DFT results

B11 TiCu / PET-MAD-S 1.6 (machine-learned potential) / unit-cell volume: 56.55 Å³ / number of atoms in the cell: 4
Co3PtCu2 (No. 164) / r²SCAN / unit-cell volume: 286.1 Å³ / number of atoms in the cell: 24
NbV3Au3 (No. 183) / GGA-PBEsol (remark: not the ground state; doubtful) / unit-cell volume (7 atoms): 111.7 Å³ / volume per atom: 15.95 Å³
In4Ga2NSb5 (No. 156) / PET-OMAD-S (machine-learned potential) / unit cell volume (Z = 1): 349.5 Å³ / volume per atom: 29.13 Å³
InGa3O6 (No. 146) / PET-MAD-S 1.6+D3(BJ) (machine-learned potential) / unit cell volume (hexagonal axes): 308.2 Å³ / number of formula units Z: 3
zinc-blende GaN (F-43m) / PET-MAD-S 1.6 (machine-learned potential) / unit cell volume (8 atoms): 90.97 Å³ / volume per atom: 11.37 Å³
VCoSi (No. 62) / r²SCAN / cell volume V: 141.1 Å³ / number of formula units Z: 4
CuZn3O4 (No. 8) / GGA-PBEsol / volume of the conventional unit cell (Z = 2): 186.5 Å³
KYSn2O6 (No. 38) / r²SCAN (remark: doubtful) / unit-cell volume: 265.0 Å³ / number of formula units Z: 2 / volume per atom: 13.25 Å³
L12 Pd3Sn / PW91 / volume of the conventional unit cell: 66.02 Å³ / number of atoms in the cell: 4
YSc5N6 (No. 10) / GGA-PBEsol / unit cell volume (Z = 1): 140.6 Å³ / volume per atom: 11.71 Å³
Hf2ZrZn3Al6 (No. 12) / HSE03+SOC / cell volume: 400.8 Å³ / number of formula units Z: 2
La3AgO6 (No. 10) / r²SCAN / volume of the conventional unit cell (Z = 1): 154.9 Å³
TaCu (P63/mmc) / GGA-PBE / unit cell volume (4 atoms): 65.98 Å³
ordered Tl2Se2.5Te0.5 (No. 87) / PET-OMat-S (machine-learned potential) / unit cell volume: 577.9 Å³ / number of atoms in the cell: 20
PaPtP (No. 187) / r²SCAN / unit cell volume: 56.88 Å³ / number of atoms in the cell: 3
awaruite (FeNi3) / LDA / volume of the unit cell: 40.95 Å³ / number of formula units Z: 1
BaSrPt2Si2 (P-6m2) / GGA-PBEsol / volume of the conventional unit cell (24 atoms): 570.7 Å³
Nb3V5Pd (No. 44) / GGA-PBEsol / cell volume V (18 atoms): 264.5 Å³
Sc2NbC2 (No. 156) / r2SCAN+rVV10 / volume of the conventional unit cell (15 atoms): 218.4 Å³
CuTaO3 (No. 167) / GGA-PBEsol / volume of the conventional unit cell (hexagonal axes): 327.6 Å³ / number of formula units Z: 6
C7H7NO2S4 (No. 14) / r2SCAN+D4 / volume of the conventional unit cell (84 atoms): 1008 Å³
Fe2PtCo (No. 47) / RPBE (remark: doubtful: it relaxed to a cell whose proportions differ from the given one's by over 8%) / volume of the conventional unit cell: 53.19 Å³ / number of atoms in the cell: 4
α-LiAlO2 (R-3m) / r2SCAN+D3(BJ)-ATM / cell volume (hexagonal axes, Z = 3): 94.97 Å³
MgPdAl (No. 62) / r²SCAN / cell volume V (12 atoms): 199.4 Å³
Ti2Co2Al (No. 71) / GGA-PBEsol / unit cell volume: 134.0 Å³ / number of formula units Z: 2 / volume per atom: 13.40 Å³
Gd2IrRh4B4 (No. 69) / PBE+U / volume of the conventional unit cell (44 atoms): 610.7 Å³ / volume per atom: 13.88 Å³
Ti2V2C3 (R-3m) / GGA-PBEsol / volume of the unit cell (hexagonal axes): 218.3 Å³ / number of formula units Z: 3 / volume per atom: 10.39 Å³
In2GeSiO7 (No. 8) / MACE-MPA-0+D3(BJ) (machine-learned potential) / cell volume V: 279.6 Å³ / number of atoms in the cell: 22 / volume per atom: 12.71 Å³
Zr2TiTaSi4 (Pmm2) / PET-OMat-S (machine-learned potential) / cell volume V (8 atoms): 135.5 Å³ / volume per atom: 16.94 Å³
Ba2Pb2As2O (No. 139) / GGA-PBEsol / unit cell volume (14 atoms): 395.8 Å³
Hf3Ta3In2 (I4mm) / r²SCAN / unit cell volume (Z = 2): 323.9 Å³ / volume per atom: 20.25 Å³